Simulation summary

Compound  Space group  Theory  r2SCAN superconducting critical temperature from the anisotropic Eliashberg equations [K]
Y₃C₂  P3̄m1  anisotropic Eliashberg theory in r2SCAN  0.0